DFT (r2SCAN) gives CsNb2S4 (space group P-6m2) (remark: the magnetic order is undecided) a total spin moment per formula unit of 0.02 μB.